Simulation summary

r2SCAN predicts that Ca2IrPd3Ge4 [P-4m2] has an energy above hull (E_hull) of 33 meV/atom, a crystal binding energy relative to isolated atoms of 4.61 eV per atom, a density of states at the Fermi level of 0.38 per eV per atom, a bare electronic specific heat coefficient γ of 8.9 mJ/(mol K²), a crystallographic density Dx of 7.97 g/cm^3 and a ΔEf with SOC of -0.692 eV per atom.

r2SCAN predicts that ZrNbMn [Imma, orthorhombic] has an energy above hull (E_hull) of 44 meV/atom, a crystal binding energy relative to isolated atoms of 5.16 eV per atom, a density of states at the Fermi level of 0.62 per eV per atom, a bare electronic specific heat coefficient γ of 4.41 mJ/(mol K²) and a crystallographic density Dx of 7.23 g/cm^3.

r2SCAN gives PdAu8Zn2 [C2/m, monoclinic] an energy above hull (E_hull) of 36 meV/atom, a crystal binding energy relative to isolated atoms of 3.26 eV per atom, a density of states at the Fermi level of 0.30 per eV per atom, a bare electronic specific heat coefficient γ of 7.7 mJ/(mol K²), a crystallographic density Dx of 16.46 g/cm^3 and a ΔEf with SOC of -0.137 eV per atom.

r2SCAN gives Mg2Ni7Al12 [P-6, hexagonal] an energy above hull (E_hull) of 120 meV/atom, a crystal binding energy relative to isolated atoms of 4.18 eV per atom, a density of states at the Fermi level of 0.34 per eV per atom, a bare electronic specific heat coefficient γ of 16.8 mJ/(mol K²) and a crystallographic density Dx of 4.51 g/cm^3.

r2SCAN predicts that YbThGe2O7 [C2, monoclinic] has an energy above hull (E_hull) of 131 meV/atom, a crystal binding energy relative to isolated atoms of 5.96 eV per atom, a density of states at the Fermi level of 0.30 per eV per atom, a bare electronic specific heat coefficient γ of 7.7 mJ/(mol K²), a crystallographic density Dx of 6.73 g/cm^3 and a ΔEf with SOC of -2.723 eV per atom.

r2SCAN+rVV10 gives Ge3SbSe6 [P21/m, monoclinic] an energy above hull (E_hull) of 107 meV/atom, a crystal binding energy relative to isolated atoms of 3.29 eV per atom, a density of states at the Fermi level of 0.18 per eV per atom, a bare electronic specific heat coefficient γ of 4.3 mJ/(mol K²), a crystallographic density Dx of 5.35 g/cm^3 and a ΔEf with SOC of -0.171 eV per atom.

r2SCAN predicts that NbV3Mo6 [P-1] has an energy above hull (E_hull) of 45 meV/atom, a crystal binding energy relative to isolated atoms of 5.51 eV per atom, a density of states at the Fermi level of 0.59 per eV per atom, a bare electronic specific heat coefficient γ of 13.9 mJ/(mol K²) and a crystallographic density Dx of 9.03 g/cm^3.

r2SCAN predicts that bixbyite-type U2N3 has an energy above hull (E_hull) of 0.0 meV/atom, a crystal binding energy relative to isolated atoms of 6.73 eV per atom, a density of states at the Fermi level of 0.74 per eV per atom, a bare electronic specific heat coefficient γ of 8.70 mJ/(mol K²), a crystallographic density Dx of 11.16 g/cm^3 and a ΔEf with SOC of -1.727 eV per atom. When it is measured, the density is 11.24 g/cm³ (α, body-centered cubic, theoretical density) and the formation enthalpy is -169 kcal/mol (298 K).

r2SCAN predicts that NaPb2OsO6 [P21/c, monoclinic] has an energy above hull (E_hull) of 0.0 meV/atom, a crystal binding energy relative to isolated atoms of 4.53 eV per atom, a density of states at the Fermi level of 0.28 per eV per atom, a bare electronic specific heat coefficient γ of 6.7 mJ/(mol K²), a crystallographic density Dx of 8.81 g/cm^3 and a ΔEf with SOC of -1.277 eV per atom.

r2SCAN predicts that ScFeSi [Pnma, orthorhombic] has an energy above hull (E_hull) of 0.0 meV/atom, a crystal binding energy relative to isolated atoms of 5.06 eV per atom, a density of states at the Fermi level of 0.41 per eV per atom, a bare electronic specific heat coefficient γ of 2.91 mJ/(mol K²) and a crystallographic density Dx of 4.64 g/cm^3.

r2SCAN gives orthorhombic Pt3Si an energy above hull (E_hull) of 45 meV/atom, a crystal binding energy relative to isolated atoms of 5.96 eV per atom, a density of states at the Fermi level of 0.23 per eV per atom, a bare electronic specific heat coefficient γ of 2.16 mJ/(mol K²), a crystallographic density Dx of 17.16 g/cm^3 and a ΔEf with SOC of -0.490 eV per atom. Experiment gives it a density of 17.19 g/cm³ (β, CFe3 type). Experiment gives Pt3Si (phase not stated) a formation enthalpy of -211 kJ/mol (298 K).

r2SCAN+rVV10 gives FeVTe2 [Pmna] an energy above hull (E_hull) of 67 meV/atom, a crystal binding energy relative to isolated atoms of 4.06 eV per atom, a density of states at the Fermi level of 0.12 per eV per atom, a bare electronic specific heat coefficient γ of 1.16 mJ/(mol K²), a crystallographic density Dx of 6.34 g/cm^3 and a ΔEf with SOC of -0.336 eV per atom.

r2SCAN+rVV10 predicts that K2CrPu2Se6 [C2/m, monoclinic] has an energy above hull (E_hull) of 64 meV/atom, a crystal binding energy relative to isolated atoms of 4.13 eV per atom, a density of states at the Fermi level of 0.60 per eV per atom, a bare electronic specific heat coefficient γ of 15.6 mJ/(mol K²), a crystallographic density Dx of 5.60 g/cm^3 and a ΔEf with SOC of -1.478 eV per atom.

r2SCAN predicts that Y6PdSe5 [C2/m, monoclinic] has an energy above hull (E_hull) of 0.0 meV/atom, a crystal binding energy relative to isolated atoms of 5.31 eV per atom, a density of states at the Fermi level of 0.30 per eV per atom, a bare electronic specific heat coefficient γ of 8.4 mJ/(mol K²) and a crystallographic density Dx of 5.92 g/cm^3.

r2SCAN predicts that La2RuCu [Fm-3m, cubic] has an energy above hull (E_hull) of 103 meV/atom, a crystal binding energy relative to isolated atoms of 4.67 eV per atom, a density of states at the Fermi level of 0.66 per eV per atom, a bare electronic specific heat coefficient γ of 6.20 mJ/(mol K²) and a crystallographic density Dx of 7.97 g/cm^3.

r2SCAN gives La2Rh4PdSn3 [P-4m2] an energy above hull (E_hull) of 66 meV/atom, a crystal binding energy relative to isolated atoms of 5.09 eV per atom, a density of states at the Fermi level of 0.52 per eV per atom, a bare electronic specific heat coefficient γ of 12.3 mJ/(mol K²), a crystallographic density Dx of 9.10 g/cm^3 and a ΔEf with SOC of -0.734 eV per atom.